[r²SCAN] hcp Li (P63/mmc): volume of the unit cell = 41.89 Å³, number of atoms in the cell = 2
[r²SCAN] tetragonal As2 Cu1 Y1 (P4/nmm): volume of the unit cell (Z = 2) = 149.4 Å³, volume per atom = 18.67 Å³
[r2SCAN+SOC] monoclinic Ge2 Pt2 S1 Te1 (P2_1): volume of the unit cell = 228.7 Å³, number of formula units Z = 2
[r²SCAN] cubic Au1 In2 (Fm-3m): volume of the unit cell (Z = 4) = 283.8 Å³
[r2SCAN+rVV10] orthorhombic phosphoric anhydride (P2O5) (Pnma): volume of the unit cell = 697.2 Å³, number of formula units Z = 8
[r²SCAN] rhombohedral C4 Ta1 U1 Zr2 (R3m): volume of the unit cell (hexagonal axes, Z = 3) = 313.2 Å³, volume per atom = 13.05 Å³
[r²SCAN] cubic Be1 Mn3 (Fm-3m): volume of the unit cell = 205.6 Å³, number of formula units Z = 4
[r2SCAN+U] Sm2Cu3O6 (C2/m): volume of the unit cell = 532.4 Å³, number of formula units Z = 4
[r²SCAN] NdScO3 (Pnma): volume of the unit cell = 259.6 Å³, number of formula units Z = 4
[r2SCAN-L] rhombohedral Au1 In1 Pt1 Sr1 (R3m): volume of the unit cell (hexagonal axes, Z = 3) = 299.3 Å³
[r2SCAN+rVV10] monoclinic As1 F1 O1 (Cc): volume of the unit cell (12 atoms) = 190.1 Å³
[r2SCAN+rVV10] triclinic Ag1 Br6 Cd1 Na2 (P1): volume of the unit cell (Z = 1) = 281.4 Å³